DFT results

| crystal | symmetry | system | theory | remark | midgap formation energy [eV] |
|---|---|---|---|---|---|
| SrZn₂Sb₂ (strontium zinc antimonide) | P3̄m1 | Zn-on-Sb antisite defect (Zn_Sb), at the allowed chemical potentials that minimize its formation energy | r2SCAN+rVV10 with HSE06 band edges | - | 2.04 |
| Ga₅As₃Se₃ | Pmm2 | Se-on-As antisite defect (Se_As), at (0, 0.17, 0.76), Wyckoff 2g, synthesis conditions most conducive to this defect | r2SCAN+rVV10 with HSE06 band edges | - | 0.61 |
| HgCu₂GeTe₂Se₂ | C2 | Cu vacancy (V_Cu), at the allowed chemical potentials that minimize its formation energy | r2SCAN+rVV10 with HSE06 band edges | - | 0.18 |
| CuAlTeSe | Cc | Si on Al's site, in the growth that favours it most | r2SCAN with HSE06 band edges | - | 1.16 |
| ilmenite-type SnTiO₃ | - | H in an interstitial position (Hᵢ), at the allowed chemical potentials that minimize its formation energy | r2SCAN+rVV10 with HSE06 band edges | further charges may be stable | 1.25 |
| Zn₃BeS₄ (zinc beryllium sulfide) | I4̄2m | Be vacancy (V_Be), at the allowed chemical potentials that minimize its formation energy | r2SCAN with HSE06 band edges | further charges may be stable | 0.75 |
| In₃AlSb₄ (indium aluminum antimonide) | I4̄2m | Si-on-Al substitution (Si_Al), at the allowed chemical potentials that minimize its formation energy | r2SCAN+rVV10 with HSE06 band edges | - | 0.67 |
| Li₃NaSiO₄ | I4₁/a | interstitial O (Oᵢ), at the allowed chemical potentials that minimize its formation energy | r2SCAN with HSE06 band edges | - | 2.21 |
| WMoS4 | Cmm2 | interstitial S, in the growth that favours it most | r2SCAN+rVV10 with HSE06 band edges | further charges may be stable | 2.77 |
| Rb₂Hg₂SnTe₄ (rubidium mercury tin telluride) | C2/m | La-on-Hg substitution (La_Hg), at the allowed chemical potentials that minimize its formation energy | r2SCAN+rVV10 with HSE06 band edges | - | 0.75 |
| CaCuP | P63/mmc | Co on Cu's site, in the growth that favours it most | r2SCAN with HSE06 band edges | further charges may be stable | 0.49 |
| sulvanite Cu3NbTe4 | P-43m | W on Nb's site, in the growth that favours it most | r2SCAN+rVV10 with HSE06 band edges | further charges may be stable | 0.32 |
| cesium hydroxide | Pnma | F-on-O substitution (F_O), at the allowed chemical potentials that minimize its formation energy | r2SCAN with HSE06 band edges | further charges may be stable | 0.22 |
| Cu₂GaAlTe₄ (copper gallium aluminum telluride) | I4̄ | Te vacancy (V_Te), at the allowed chemical potentials that minimize its formation energy | r2SCAN+rVV10 with HSE06 band edges | further charges may be stable | 2.41 |
| Zn₂GeSiN₄ | I4̄ | Al-on-Si substitution (Al_Si), atomic chemical potentials pinned by the products of host decomposition | r2SCAN with HSE06 band edges | - | 1.06 |
| InAlN₂ (indium aluminum nitride) | Pmc2₁ | H in an interstitial position (Hᵢ), at the allowed chemical potentials that minimize its formation energy | r2SCAN with HSE06 band edges | - | 0.88 |
| anti-K2NiF4-type Ca₄Sb₂O | - | N-on-O substitution (N_O), at the allowed chemical potentials that minimize its formation energy | r2SCAN+rVV10 with HSE06 band edges | - | -0.25 |
| Al4GeO8 | C2/m | O vacancy, site 4i at 0.36 0 0.54, in the growth that favours it most | r2SCAN with HSE06 band edges | further charges may be stable | 2.59 |
| In2AsP | I-42d | As on In's site, in the growth that favours it most | r2SCAN+rVV10 with HSE06 band edges | - | 1.29 |
| strontianite (strontium carbonate) | Pnma | F-on-O substitution (F_O), Wyckoff position 4c at (0.1, 0.25, 0.59), growth conditions giving the defect its lowest formation energy | r2SCAN with HSE06 band edges | further charges may be stable | 2.29 |
| Na₃NdSc₂Te₆ (sodium neodymium scandium telluride) | C2/m | H in an interstitial position (Hᵢ), at the allowed chemical potentials that minimize its formation energy | r2SCAN+rVV10 with HSE06 band edges | further charges may be stable | 1.72 |
| orthorhombic CaTiO3 | Pnma | Er on Ca's site, in the growth that favours it most | r2SCAN with HSE06 band edges | further charges may be stable; By its imaginary polar vibration the perfect crystal would distort at 0 K, and these numbers are for the undistorted form | -1.87 |
| Ga₄HgAs₄Se | R3m | N-on-Se substitution (N_Se), at the allowed chemical potentials that minimize its formation energy | r2SCAN+rVV10 with HSE06 band edges | - | 2.61 |
| In₄CdP₄Se | R3m | In vacancy (V_In), under growth conditions most conducive to the defect, on the 3a site at (0, 0, 0.59) | r2SCAN+rVV10 with HSE06 band edges | - | 3.00 |
| hafnium disulphide | Fd3̄m | Zr-on-Hf substitution (Zr_Hf), at the allowed chemical potentials that minimize its formation energy | r2SCAN with HSE06 band edges | - | 0.11 |
| Mg2HgZnS4 | I-42m | N on S's site, in the growth that favours it most | r2SCAN with HSE06 band edges | - | 3.63 |
| calcium scandate | Fd3̄m | Ca vacancy (V_Ca), at the allowed chemical potentials that minimize its formation energy | r2SCAN with HSE06 band edges | - | 1.58 |
| Sr₄CaO₅ (strontium calcium oxide) | I4/m | H in an interstitial position (Hᵢ), at the allowed chemical potentials that minimize its formation energy | r2SCAN with HSE06 band edges | - | 1.11 |
| GaAgSiSe₄ | I4̄ | N-on-Se substitution (N_Se), at the allowed chemical potentials that minimize its formation energy | r2SCAN+rVV10 with HSE06 band edges | - | 2.20 |
| W3Te2Se4 | P-6m2 | N on Te's site, in the growth that favours it most | r2SCAN+rVV10 with HSE06 band edges | - | 0.85 |
| zinc-blende InAs | F-43m | Nb on In's site, in the growth that favours it most | r2SCAN+rVV10 with HSE06 band edges | - | 2.09 |
| AgBaSF | P4/nmm | N-on-S substitution (N_S), at the allowed chemical potentials that minimize its formation energy | r2SCAN with HSE06 band edges | - | 4.70 |